Simulation summary

Compound, Space group, Theory, Result
zinc-blende AlP, F-43m, GGA-PBE, unit cell volume 166.9 Å³; number of atoms in the cell 8
TiNb5CN5, P4mm, GGA-PBEsol, unit cell volume 124.9 Å³; number of atoms in the cell 12; volume per atom 10.41 Å³
Ge2C3, I-4m2, GFN1-xTB (tight binding), unit cell volume 216.2 Å³; number of formula units Z 4
RuCoNi2Si8, P4/mmm, r²SCAN, unit cell volume (12 atoms) 159.5 Å³
m-GaTe, -, HSE06+D3, unit cell volume 684.7 Å³; number of formula units Z 12
CsNaLiAs, R3m, OFR2, unit cell volume (hexagonal axes) 379.9 Å³; number of formula units Z 3
WMoO6, Imma, rev-vdW-DF2, unit cell volume 451.7 Å³; number of formula units Z 4
MgSn8, I4/mmm, N12, unit cell volume (18 atoms) 457.2 Å³
MgZrHg, P4/nmm, BEEF-vdW, unit cell volume 133.9 Å³; number of formula units Z 2
Ag3ReBr6Cl2, C2/m, r2SCAN+rVV10, unit cell volume 634.1 Å³; number of atoms in the cell 24; volume per atom 26.42 Å³
ZrCuNi3Ga, R3m, r2SCAN+rVV10, unit cell volume (hexagonal axes) 230.9 Å³; number of atoms in the cell 18
ordered In0.25Ga0.75Te0.25Se0.5S0.25, Pm, HSE06+D3, unit cell volume 428.3 Å³; number of atoms in the cell 16